Simulation summary

Calculations on Sr<sub>2</sub>Bi<sub>2</sub>Se<sub>5</sub> (space group P-3m1) with r2SCAN+rVV10 yield an effective mass of electrons of 0.29 m_e.